Computed values

According to GGA-PBEsol, Pd8Al2Sb (space group No. 12) has a density of electronic states g(E) within roughly 0.4 eV on either side of the Fermi level of 0.427 states/eV per atom, a Hill-averaged shear modulus G_H of 42.40 GPa, a Hill-averaged Young's modulus of 117.2 GPa, a Voigt-Reuss-Hill Poisson ratio ν_VRH of 0.382, a longitudinal acoustic velocity (polycrystalline average) of 4.636 km s⁻¹ and a S-wave velocity of the polycrystalline material of 2.024 km s⁻¹. According to WC, Zr4V3CrGe4 (space group No. 12) (under 15 GPa) has a density of electronic states g(E) within roughly 0.4 eV on either side of the Fermi level of 0.491 states/eV per atom. At the r²SCAN level, a Rh_Mn center in MnGaGe (space group No. 129) (substituted fraction x = 1/8) shows a density of electronic states g(E) within roughly 0.4 eV on either side of the Fermi level of 0.436 states/eV per atom, an electron spin polarization in an energy window around E_F of 11.15 %, a net spin magnetic moment per cell of 17.65 μ_B and a maximum atom-resolved spin moment of 2.836 μ_B. According to optB86b-vdW, Cr3Sn (space group P63/mmc) has a density of electronic states g(E) within roughly 0.4 eV on either side of the Fermi level of 1.169 states/eV per atom. According to r²SCAN, Ba3YHf2O9 (space group No. 164) has a density of electronic states g(E) within roughly 0.4 eV on either side of the Fermi level of 0.686 states/eV per atom. According to GGA-PBEsol, IrCo2Al4 (space group No. 166) has a density of electronic states g(E) within roughly 0.4 eV on either side of the Fermi level of 0.582 states/eV per atom. At the r²SCAN level, VCd12 (space group No. 204) shows a density of electronic states g(E) within roughly 0.4 eV on either side of the Fermi level of 0.431 states/eV per atom, an electron spin polarization in an energy window around E_F of 12.94 % and a maximum atom-resolved spin moment of 2.716 μ_B. According to HSEsol, a neutral Ni_Ge center in Mn2Ni3Ge (space group No. 166) (calculated in a cell of 24 atoms) has a density of electronic states g(E) within roughly 0.4 eV on either side of the Fermi level of 0.381 states/eV per atom, an electron spin polarization in an energy window around E_F of -31.88 %, a net spin magnetic moment per cell of 40.95 μ_B and a maximum atom-resolved spin moment of 4.290 μ_B. According to r2SCAN+SOC, Y3ZrIr8 (space group No. 8) (remark: doubtful: the average over energy may be far from the value at the Fermi level itself, and can even change the other way) has a density of electronic states g(E) within roughly 0.4 eV on either side of the Fermi level of 0.734 states/eV per atom. According to vdW-DF-cx, a neutral Ru_Al center in RuRhAlSi (space group No. 216) (calculated in a cell of 32 atoms) has a density of electronic states g(E) within roughly 0.4 eV on either side of the Fermi level of 0.484 states/eV per atom. According to r2SCAN+rVV10, a Mn_Pt center in L10 CoPt (space group No. 123) (25% Mn-doped) has a density of electronic states g(E) within roughly 0.4 eV on either side of the Fermi level of 0.583 states/eV per atom, an electron spin polarization in an energy window around E_F of -52.61 %, a net spin magnetic moment per cell of 13.28 μ_B and a maximum atom-resolved spin moment of 3.883 μ_B. According to HSE, Sc4SnC2Se (space group P-6m2) has a density of electronic states g(E) within roughly 0.4 eV on either side of the Fermi level of 0.183 states/eV per atom. At the r²SCAN level, LaAgMg4In (space group No. 123) shows a density of electronic states g(E) within roughly 0.4 eV on either side of the Fermi level of 0.479 states/eV per atom and a highest Γ-point phonon frequency of the simulation cell of 242.1 cm⁻¹. At the MS-B86bl level, Pt2Pd8MgInGe2 (space group No. 139) ((001) biaxial strain, ε = +2.4%) shows a density of electronic states g(E) within roughly 0.4 eV on either side of the Fermi level of 0.657 states/eV per atom. According to rev-vdW-DF2, TaRh2 (space group No. 2) has a density of electronic states g(E) within roughly 0.4 eV on either side of the Fermi level of 0.626 states/eV per atom. According to r²SCAN, Ti4Ru3Ag (space group No. 69) has a density of electronic states g(E) within roughly 0.4 eV on either side of the Fermi level of 0.618 states/eV per atom. At the r²SCAN level, YRhGe (space group No. 62) shows a density of electronic states g(E) within roughly 0.4 eV on either side of the Fermi level of 0.476 states/eV per atom. At the HSE level, Au8Zn2In (space group No. 12) shows a density of electronic states g(E) within roughly 0.4 eV on either side of the Fermi level of 0.235 states/eV per atom. At the r²SCAN level, In4Co4BiSb3 (space group No. 215) (uniaxial [110] strain of +1%) shows a density of electronic states g(E) within roughly 0.4 eV on either side of the Fermi level of 0.749 states/eV per atom, an energy difference ΔE with respect to the unstrained lattice of 0.613 meV per atom and a σ_uniaxial (tensile > 0) of 0.995 GPa. According to AM05, a neutral Ti-on-Co antisite in TiCoSn (space group P63/mmc) (36-atom cell) has a density of electronic states g(E) within roughly 0.4 eV on either side of the Fermi level of 0.911 states/eV per atom. According to r2SCAN+SOC, Al substituting for Pd (4-fold site) in hexagonal Pd2Ge (space group P-62m) (5.56% Al) has a density of electronic states g(E) within roughly 0.4 eV on either side of the Fermi level of 0.209 states/eV per atom. At the HISS level, Nb substituting for Ta (next to 2 Ta and 6 W) in Ta3W13 (space group Amm2) (1 in 6) shows a density of electronic states g(E) within roughly 0.4 eV on either side of the Fermi level of 0.270 states/eV per atom. According to HSEsol, In6BiSbTe4 (space group No. 12) has a density of electronic states g(E) within roughly 0.4 eV on either side of the Fermi level of 0.274 states/eV per atom. At the WC level, B1 InN (remark: doubtful: the average over energy may be far from the value at the Fermi level itself, and can even change the other way) shows a density of electronic states g(E) within roughly 0.4 eV on either side of the Fermi level of 0.147 states/eV per atom. At the TPSS level, SrLaCu4Si4 (space group No. 65) shows a density of electronic states g(E) within roughly 0.4 eV on either side of the Fermi level of 0.324 states/eV per atom. According to LAK, BaCa3Ir2Ag2N2 (space group No. 69) has a density of electronic states g(E) within roughly 0.4 eV on either side of the Fermi level of 0.365 states/eV per atom. According to DFT-LDA, a neutral V_Ta center (site 1 of 2) in HfTa2NbC4 (space group No. 25) (calculated in a cell of 32 atoms) (remark: doubtful) has a density of electronic states g(E) within roughly 0.4 eV on either side of the Fermi level of 0.273 states/eV per atom. According to BEEF-vdW, Sc3ZrO6 (space group P21/m) has a density of electronic states g(E) within roughly 0.4 eV on either side of the Fermi level of 0.109 states/eV per atom. At the vdW-DF-cx level, a Pt_Cu center in Hf4CuZn (space group No. 123) (substituted fraction x = 1/4) shows a density of electronic states g(E) within roughly 0.4 eV on either side of the Fermi level of 0.676 states/eV per atom. According to DFT-LDA, Nb3CoIr2Al6 (space group No. 65) has a density of electronic states g(E) within roughly 0.4 eV on either side of the Fermi level of 0.391 states/eV per atom. At the vdW-DF-cx level, alpha-VIr (space group Cmmm) shows a density of electronic states g(E) within roughly 0.4 eV on either side of the Fermi level of 0.754 states/eV per atom. According to WC, a neutral C_Si center (site 4 of 5) in Ge2Si5C (space group No. 156) (calculated in a cell of 32 atoms) has a density of electronic states g(E) within roughly 0.4 eV on either side of the Fermi level of 0.102 states/eV per atom.